AgCuCl6 (space group No. 148), at 4.5 GPa
functional: PBEsol+DMFT
largest screened d-shell local moment in the paramagnetic phase: 0.000 Bohr magnetons
largest equal-time local magnetic moment of any d shell: 0.283 Bohr magnetons

Y3RhGa3Sn2 (space group No. 189)
functional: PBEsol+DMFT
largest screened d-shell local moment in the paramagnetic phase: 0.060 Bohr magnetons
largest equal-time local magnetic moment of any d shell: 1.200 Bohr magnetons
quasiparticle mass enhancement: 1.026

V6Ga2C (space group I4/mmm)
functional: PBEsol+DMFT
largest screened d-shell local moment in the paramagnetic phase: 0.317 Bohr magnetons
largest equal-time local magnetic moment of any d shell: 1.883 Bohr magnetons
quasiparticle mass enhancement: 1.373

AuNi2VS4 (space group No. 111), fixed AgNi2VS4 cell
functional: PBEsol+DMFT
largest screened d-shell local moment in the paramagnetic phase: 0.410 Bohr magnetons
largest equal-time local magnetic moment of any d shell: 1.768 Bohr magnetons
quasiparticle mass enhancement: 1.845

Ni3SnN (space group No. 221), (111) biaxial strain, ε = +3%
functional: PBEsol+DMFT
largest screened d-shell local moment in the paramagnetic phase: 0.079 Bohr magnetons
largest equal-time local magnetic moment of any d shell: 1.019 Bohr magnetons
quasiparticle mass enhancement: 1.330

CrIr3 (space group R-3m)
functional: PBEsol+DMFT
largest screened d-shell local moment in the paramagnetic phase: 1.077 Bohr magnetons
largest equal-time local magnetic moment of any d shell: 2.303 Bohr magnetons
quasiparticle mass enhancement: 1.774

VPbO2 (space group R-3m), +2% uniaxial strain along [11-20]
functional: PBEsol+DMFT
largest screened d-shell local moment in the paramagnetic phase: 1.946 Bohr magnetons
largest equal-time local magnetic moment of any d shell: 2.160 Bohr magnetons

Pt5PdCo6 (space group No. 71)
functional: PBEsol+DMFT
largest screened d-shell local moment in the paramagnetic phase: 1.346 Bohr magnetons
largest equal-time local magnetic moment of any d shell: 1.822 Bohr magnetons
quasiparticle mass enhancement: 3.025